Simulation summary

When KInS2 (P4_12_12) is calculated with r²SCAN, the cell volume V is 454.2 Å³ and the number of atoms in the cell is 16.
We ran GGA-PBEsol on cubic tantalum carbide and found that its volume of the conventional unit cell is 87.73 Å³ and its number of atoms in the cell is 8.
When CsLiCuAgBr4 (C2) is calculated with HSE06 (remark: doubtful: two programs disagree under PBEsol), the volume of the unit cell is 550.9 Å³, the number of atoms in the cell is 16 and the volume per atom is 34.43 Å³.
We ran HSE12 on Zn2In (Cmcm) and found that its unit-cell volume is 224.4 Å³, its number of formula units Z is 4 and its volume per atom is 18.70 Å³.
When CuHg2Pt2O6 (C2/m) is calculated with r²SCAN, the unit-cell volume (22 atoms) is 345.4 Å³ and the volume per atom is 15.70 Å³.
When Na2TiN2 (P4_2/mcm) is calculated with HSEsol, the unit cell volume (Z = 2) is 180.7 Å³ and the volume per atom is 18.07 Å³.
We ran GGA-PBEsol on ordered Ge0.375Sn0.375Si0.25 (Cm) and found that its cell volume (16 atoms) is 419.1 Å³.
When lithium manganese silicate (Pc) is calculated with r2SCAN+U, the unit-cell volume is 170.2 Å³, the number of formula units Z is 2 and the volume per atom is 10.64 Å³.
When Ca3Y5As4 (R-3m) is calculated with GGA-PBEsol, the unit cell volume (hexagonal axes, 36 atoms) is 1074 Å³ and the volume per atom is 29.83 Å³.
When Y2NS (R3m) is calculated with r²SCAN, the cell volume V (hexagonal axes) is 215.2 Å³ and the number of formula units Z is 3.
We ran GGA-PBEsol on ordered HgSe0.5Te0.5 (P2) and found that its cell volume V (12 atoms) is 331.2 Å³ and its volume per atom is 27.60 Å³.
When V5W3Pd4 (I4mm) is calculated with HSE06, the cell volume V is 345.1 Å³ and the number of atoms in the cell is 24.